First-principles data

V2MoO7 (space group P4mm) by r2SCAN+U+rVV10 => cell volume 126.7 Å³, number of formula units Z 1, volume per atom 12.67 Å³
Cs$_2$H$_4$Pd (space group P4$_2$/mnm) by r2SCAN+rVV10 => cell volume 329.7 Å³, number of formula units Z 2
InSbSe$_2$ (space group P4/mmm) by HSE06 hybrid DFT => cell volume 102.6 Å³, number of atoms in the cell 4, volume per atom 25.65 Å³
YTe3 (space group P21/m) by r2SCAN+rVV10 => cell volume 260.5 Å³, number of formula units Z 2
wurtzite boron phosphide by DFT (PBEsol) => cell volume (4 atoms) 46.18 Å³
Au$_3$Pt (space group Pmmm) by r2SCAN+SOC => cell volume (4 atoms) 67.15 Å³
CaSe$_2$Sr (space group R$\bar{3}$m) by r2SCAN+rVV10 => cell volume (hexagonal axes) 336.5 Å³, number of formula units Z 3, volume per atom 28.04 Å³
BiCo$_4$In (space group P$\bar{6}$m2) by PET-OMat-S (machine-learned potential) => cell volume (Z = 1) 87.88 Å³, volume per atom 14.65 Å³
Ga$_2$KSbSe$_2$ (space group P$\bar{4}$m2) by r2SCAN+rVV10 => cell volume (Z = 1) 163.4 Å³
MoNb$_8$ (space group I4/mmm) by HSE06 hybrid DFT => cell volume 315.2 Å³, number of formula units Z 2
Cs$_2$O$_3$Sn$_2$ (space group R$\bar{3}$m) by r2SCAN+rVV10 => cell volume (hexagonal axes, Z = 3) 532.4 Å³, volume per atom 25.35 Å³
AgAl (space group P4/mmm) by EAM (force field) => cell volume (6 atoms) 100.6 Å³
KLiO$_2$Zn (space group P3m1) by r2SCAN meta-GGA => cell volume (5 atoms) 62.65 Å³
AgPd$_2$Zn$_6$ (space group P$\bar{6}$2m) by DFT (PBEsol) => cell volume 129.2 Å³, number of atoms in the cell 9, volume per atom 14.36 Å³
H$_3$OsZr (space group Cmcm) by r2SCAN+rVV10 => cell volume (20 atoms) 178.0 Å³
La2MnHfO6 (space group P4/mmm) by DFT (PBEsol) => cell volume (Z = 1) 125.8 Å³